{"compound": "Al4SiC4", "space_group": "P63mc", "system": "+0.75% biaxial strain in the (0001) plane", "method": "DFT-PBEsol", "lowest ω_opt(Γ) (< 0 if imaginary) [cm⁻¹]": 80.67}
{"compound": "Al₂AsPSe₈", "space_group": "C2", "method": "r2SCAN+D3(BJ)", "remark": "doubtful: it relaxed to a cell whose proportions differ from the given one's by over 8%", "lowest ω_opt(Γ) (< 0 if imaginary) [cm⁻¹]": 50.54, "one-third of the trace of the high-frequency dielectric tensor": 6.024, "n∞ (orientational average)": 2.454}
{"compound": "ScFClI", "space_group": "R3m", "method": "r2SCAN+D3(BJ)", "lowest ω_opt(Γ) (< 0 if imaginary) [cm⁻¹]": 96.37}
{"compound": "ScV3O6", "space_group": "R3", "method": "DFT (r2SCAN)", "lowest ω_opt(Γ) (< 0 if imaginary) [cm⁻¹]": -513.9}
{"compound": "La2Pt2O3N", "space_group": "Fmmm", "method": "DFT-PBEsol", "lowest ω_opt(Γ) (< 0 if imaginary) [cm⁻¹]": -430.9}
{"compound": "Ca₂TlIO₆", "space_group": "R3", "method": "DFT-PBEsol", "lowest ω_opt(Γ) (< 0 if imaginary) [cm⁻¹]": 64.04, "one-third of the trace of the high-frequency dielectric tensor": 4.296, "n∞ (orientational average)": 2.073}
{"compound": "ZnSe (zinc monoselenide)", "space_group": "P3m1", "method": "DFT-PBEsol", "lowest ω_opt(Γ) (< 0 if imaginary) [cm⁻¹]": 25.27}
{"compound": "SrIrCuZn", "space_group": "R3m", "system": "-1% uniaxial strain along [1-100]", "method": "DFT (r2SCAN)", "lowest ω_opt(Γ) (< 0 if imaginary) [cm⁻¹]": 62.66}
{"compound": "GaAl₂As₃", "space_group": "I4̄m2", "system": "-2.4% biaxial strain in the (110) plane", "method": "DFT (r2SCAN)", "lowest ω_opt(Γ) (< 0 if imaginary) [cm⁻¹]": 84.41, "average lattice thermal conductivity at 300 K [W/m-K]": 47.01, "κL perpendicular to c at 300 K [W/m-K]": 51.72, "average lattice thermal conductivity of the isotopically pure crystal at 300 K [W/m-K]": 47.60}
{"compound": "Tl2S", "space_group": "P-3m1", "method": "DFT (r2SCAN)", "lowest ω_opt(Γ) (< 0 if imaginary) [cm⁻¹]": 44.57}
{"compound": "Se5S3", "space_group": "P1", "method": "DFT (LDA)", "lowest ω_opt(Γ) (< 0 if imaginary) [cm⁻¹]": 36.83}
{"compound": "K₂ZnS₂", "space_group": "Ibam", "method": "DFT-PBEsol", "lowest ω_opt(Γ) (< 0 if imaginary) [cm⁻¹]": 87.08}
{"compound": "Y₂Ir₂In", "space_group": "Immm", "method": "PET-OMat-S (machine-learned potential)", "lowest ω_opt(Γ) (< 0 if imaginary) [cm⁻¹]": 76.27}
{"compound": "MgZnO2", "space_group": "P-6m2", "system": "+2.4% uniaxial strain along [1-100]", "method": "DFT-PBEsol", "lowest ω_opt(Γ) (< 0 if imaginary) [cm⁻¹]": 195.4, "average lattice thermal conductivity at 300 K [W/m-K]": 25.32, "κL perpendicular to c at 300 K [W/m-K]": 21.81, "lattice thermal conductivity in the c direction at 300 K [W/m-K]": 32.35, "average lattice thermal conductivity of the isotopically pure crystal at 300 K [W/m-K]": 26.21}
{"compound": "InSb5Te9", "space_group": "P3m1", "method": "PET-OMAD-S+D3(BJ) (machine-learned potential)", "lowest ω_opt(Γ) (< 0 if imaginary) [cm⁻¹]": 22.24}
{"compound": "Cs2Sn2PSb", "space_group": "P3m1", "method": "DFT-PBEsol", "lowest ω_opt(Γ) (< 0 if imaginary) [cm⁻¹]": 34.28}
{"compound": "ordered Cd₀.₅Zn₀.₅S₀.₇₅Se₀.₂₅", "space_group": "R3m", "method": "PET-OMAD-S (machine-learned potential)", "lowest ω_opt(Γ) (< 0 if imaginary) [cm⁻¹]": 35.16, "average lattice thermal conductivity at 300 K [W/m-K]": 8.279, "κL perpendicular to c at 300 K [W/m-K]": 9.227, "lattice thermal conductivity in the c direction at 300 K [W/m-K]": 6.383, "average lattice thermal conductivity of the isotopically pure crystal at 300 K [W/m-K]": 8.601}
{"compound": "ordered Mg₀.₂₅Cd₀.₇₅Se₀.₂₅Te₀.₇₅", "space_group": "Pmm2", "system": "+2% uniaxial strain along [010]", "method": "DFT (r2SCAN)", "lowest ω_opt(Γ) (< 0 if imaginary) [cm⁻¹]": 33.38, "one-third of the trace of the high-frequency dielectric tensor": 6.624, "n∞ (orientational average)": 2.574}
{"compound": "Sr₂Ge (distrontium germanide)", "space_group": "Fm3̄m", "method": "DFT (LDA)", "lowest ω_opt(Γ) (< 0 if imaginary) [cm⁻¹]": 121.1}
{"compound": "BaAsF", "space_group": "Cmcm", "system": "-1% biaxial strain in the (001) plane", "method": "DFT-PBEsol", "lowest ω_opt(Γ) (< 0 if imaginary) [cm⁻¹]": 83.60}
{"compound": "ordered Zr₀.₅Ti₀.₅Zn₂", "space_group": "F4̄3m", "method": "DFT (r2SCAN)", "lowest ω_opt(Γ) (< 0 if imaginary) [cm⁻¹]": 111.8}
{"compound": "Cs₂BaZn₂Se₃S", "space_group": "Cm", "method": "hybrid DFT (HSE06)", "lowest ω_opt(Γ) (< 0 if imaginary) [cm⁻¹]": 38.84}
{"compound": "SrCaPd₂Zn", "space_group": "Imm2", "method": "DFT (r2SCAN)", "lowest ω_opt(Γ) (< 0 if imaginary) [cm⁻¹]": 87.39}
{"compound": "BaCdH₂O₂At₂", "space_group": "Cm", "method": "hybrid DFT (HSE06)", "lowest ω_opt(Γ) (< 0 if imaginary) [cm⁻¹]": 27.97}